Computed values

* NaLiTe (sodium lithium telluride) [#129]: r2SCAN unit cell volume 150.1 Å³, number of formula units Z 2
* Li<sub>2</sub>ScGaTe<sub>4</sub> (lithium scandium gallium telluride) [#82]: PBEsol unit cell volume (Z = 2) 497.9 Å³
* MgZn2-type Cd<sub>2</sub>Ca: r2SCAN unit cell volume 299.2 Å³, number of formula units Z 4
* rhombohedral LiNO3 [#167]: LAK unit cell volume (hexagonal axes) 282.3 Å³, number of formula units Z 6